Computed values

Sr-Zn-Bi compound SrZnBi2 in I4/mmm, (114)-oriented surface; DFT-r2SCAN; electron work function: 3.56 eV